Simulation summary

Formula & Symmetry & Case & Functional & Result \\
\hline
IrMnTe$_{4}$ & P2/m & - & r2SCAN+rVV10 & density 8.26 g/cm³ \\
GaAu$_{5}$ & Cmmm & - & DFT (r2SCAN) & mean interband ε2 from 800 to 2500 nm 41 \\
Co$_{8}$LaP$_{5}$ & Pmmn & - & DFT (r2SCAN) & formation energy -0.64 eV/atom \\
WSeS & P-3m1 & at 600 K & r2SCAN+rVV10 & cubic forces at classical thermal displacements percent of harmonic 17; four phonon percent of heat carrying phonons scattering 9; tunnelling percent of conductivity 0.00 \\